Simulation summary

PdAuZn intermetallic (I4mm, #107), under biaxial strain of +1.5% in the (001) plane by r2SCAN => softest optical mode frequency at q = 0 (negative if unstable) 95.55 cm^-1
rubidium thallium platinum oxide Rb3Tl3PtO8 (R-3m, #166) by r2SCAN => average atomic basin volume of rubidium from Bader analysis 23.4 Å^3, average atomic basin volume of thallium from Bader analysis 17.4 Å^3, average atomic basin volume of platinum from Bader analysis 12.9 Å^3, average atomic basin volume of oxygen from Bader analysis 14.0 Å^3